First-principles data

Task: estimate the optB86b-vdW result for AlB5N6 [P3m1] ((0001) in-plane biaxial strain of +2.25%, no out-of-plane cell relaxation).
Answer: theoretical E_g^dir 5.188 eV

Q: What does r²SCAN give for HgCdSe2 [Cm] (under biaxial strain of +1.5% in the (001) plane) (remark: doubtful: the gap is so narrow that the bands may be crossed or inverted)?
A: The theoretical E_g^dir is 0.142 eV.

Task: estimate the HSE result for Nb2Ca2O7 [C2/m] (under biaxial strain of +1% in the (001) plane).
Answer: theoretical E_g^dir 5.830 eV

Task: estimate the RS-DDH result for Mg2PN3 [Cmc21] (+2.4% axial strain along [010] at fixed cross-section).
Answer: theoretical E_g^dir 6.338 eV

Q: What does r²SCAN give for the (001) surface plane of KHSe3 [P-1] (d_slab = 18.9 Å)?
A: The theoretical E_g^dir is 1.298 eV.

Task: estimate the GGA-PBEsol result for InAlGa4N6 [Cmmm] (uniaxial strain ε = +1.6% along [001]) (remark: doubtful: the gap is so narrow that the bands may be crossed or inverted).
Answer: theoretical E_g^dir 1.363 eV

Q: What does MS2 give for zinc-blende MgSe [F-43m] (+1.2% biaxial strain in the (001) plane)?
A: The theoretical E_g^dir is 3.296 eV.
As measured, unstrained MgSe (zincblende, F-43m) has a band gap of 4.0 eV.

Task: estimate the HSEsol result for GaIn3P2Sb2 [Cm].
Answer: theoretical E_g^dir 0.239 eV

Q: What does DD-RSH-CAM give for 8H-SiC [P63mc]?
A: The theoretical E_g^dir is 4.112 eV.
As measured, SiC (cubic, F-43m) has a smallest direct gap of 6.0 eV (300 K).

Q: What does LDA give for GaBrCl2 [P1] (cell parameters taken from InBrCl2)?
A: The theoretical E_g^dir is 2.453 eV.

Task: estimate the evGW0@r²SCAN result for HgZn2MgTe4 [I-4].
Answer: theoretical E_g^dir 2.062 eV

Task: estimate the LDA result for Ag2KRbTe2 [P-3m1].
Answer: theoretical E_g^dir 0.323 eV

Q: What does HSE06+D3(BJ) give for 1T-HfS2 [P-3m1] (+3.6% shear strain between [1-100] and [11-20])?
A: The theoretical E_g^dir is 2.672 eV.

Task: estimate the r²SCAN result for Cs2MgC2O6 [R-3m] (remark: doubtful: it relaxed to a cell whose proportions differ from the given one's by over 8%).
Answer: theoretical E_g^dir 4.447 eV

Q: What does GGA-PBEsol give for KAlSe2 [I4/mcm] (+1.2% biaxial strain in the (001) plane)?
A: The theoretical E_g^dir is 2.884 eV.

Task: estimate the HSE06+D3 result for CaLiCl3 [Cmc21] (under +3.38% shear between [001] and [010]).
Answer: theoretical E_g^dir 6.889 eV, elastic strain energy 1.187 meV/atom and shear stress σ_s 0.496 GPa